Calculations on BeCs2I4 (space group No. 11) with r²SCAN+rVV10 yield a density of 4.32 g/cm³, an energy above competing phases of -8 meV/atom and a cohesive energy of 2.96 eV/atom.
With r2SCAN, we obtain for the (011) surface of Ag3Cu3P2S8 (space group P1) (ending in Ag over S and CuS, from the bulk band edges) a surface electron affinity of 3.75 eV.
With r2SCAN, we obtain for ordered W0.5Mo0.5O3 (space group No. 38) (remark: signs depend on the cell's orientation) a second-harmonic coefficient (d31) of -1.18 pm/V, a second-harmonic coefficient (d32) of 0.30 pm/V and a second-harmonic coefficient (d33) of 0.01 pm/V.
With r²SCAN+rVV10, we obtain for La3RhSe2 (space group No. 139) (remark: metallic, and in good metals electrons carry most of the heat) a bulk over shear modulus of 2.15, a longitudinal sound speed of 4.06 km/s, a transverse sound speed of 2.18 km/s, a mean sound speed of 2.43 km/s, a Debye temperature of 239 K and a minimum lattice thermal conductivity of 0.51 W/(m K).
With r²SCAN+U, we obtain for KO5PuV (space group No. 15) an electrons per atom (filled shells, V 3d) of 2.9, a band centre from the valence band top (filled shells, V 3d) of -4.33 eV, an electrons per atom (filled shells, O 2p) of 4.7 and a band centre from the valence band top (filled shells, O 2p) of -3.20 eV.
Calculations on OZr2 (space group No. 58) with r2SCAN yield a permittivity at 633 nm (ε1) of 3.8 and a permittivity at 633 nm (ε2) of 15.
Calculations on (H3O)2SnCl6·8H2O (space group No. 14) with r2SCAN yield a r2SCAN gap without the coupling of 3.74 eV.
Calculations on a tin-for-silicon substitution in CaCo2GeSi (space group No. 107) (1 in 5) with r2SCAN yield a density of states within about 0.4 eV of the Fermi level of 0.472 states/eV per atom.